Computed values

1. V5Sb4 (I4/m, tetragonal): DFT-r2SCAN nearest-neighbour V–Sb distance 2.69 Å, shortest V–V distance 2.85 Å
2. Cr3P (Pm-3n, cubic): DFT-r2SCAN shortest Cr–Cr distance 2.21 Å, nearest-neighbour Cr–P distance 2.47 Å
3. SrPH (P2_1/m, monoclinic): DFT-r2SCAN nearest-neighbour P–H distance 1.44 Å, nearest-neighbour Sr–H distance 2.70 Å
4. C11H12N2O3S (P-1, triclinic): r2SCAN+rVV10 nearest-neighbour H–O distance 1.00 Å, nearest-neighbour H–N distance 1.01 Å, nearest-neighbour C–H distance 1.08 Å, nearest-neighbour C–O distance 1.21 Å, nearest-neighbour C–N distance 1.33 Å, shortest C–C distance 1.39 Å
5. RbInMo2O8 (Pnma): DFT-r2SCAN nearest-neighbour Mo–O distance 1.71 Å, nearest-neighbour In–O distance 2.13 Å, nearest-neighbour Rb–O distance 2.81 Å
6. Li2TiGeO5 (P4/nmm, tetragonal): DFT-r2SCAN nearest-neighbour Ti–O distance 1.70 Å, nearest-neighbour Ge–O distance 1.75 Å, nearest-neighbour Li–O distance 2.04 Å
7. Rb3Rh2IrSe6 (C2/m, monoclinic): DFT-r2SCAN nearest-neighbour Ir–Se distance 2.54 Å, nearest-neighbour Rh–Se distance 2.54 Å, nearest-neighbour Rb–Se distance 3.35 Å
8. SrAg2NiF6 (P2_1/c, monoclinic): r2SCAN+U nearest-neighbour Ni–F distance 1.99 Å, nearest-neighbour Sr–F distance 2.38 Å, nearest-neighbour Ag–F distance 2.40 Å